Calculations on monoclinic Sc2MnCoO6 (No. 14) (at 600 K) with r2SCAN+U yield a cubic forces at classical thermal displacements percent of harmonic of 20, a four phonon percent of heat carrying phonons scattering of 20 and a tunnelling percent of conductivity of 41. With DFT (r2SCAN), we obtain for cubic SnRuMnTa (No. 216) (at 300 K) a cubic forces at classical thermal displacements percent of harmonic of 11, a four phonon percent of heat carrying phonons scattering of 4 and a tunnelling percent of conductivity of 0.00. Calculations on monoclinic Pd3Mn2O8 (No. 12) (at 300 K) with r2SCAN+U yield a cubic forces at classical thermal displacements percent of harmonic of 15, a four phonon percent of heat carrying phonons scattering of 4 and a tunnelling percent of conductivity of 2. Calculations on rhombohedral IrSc3O6 (No. 148) (at 600 K) with DFT (r2SCAN) yield a cubic forces at classical thermal displacements percent of harmonic of 22, a four phonon percent of heat carrying phonons scattering of 5 and a tunnelling percent of conductivity of 15.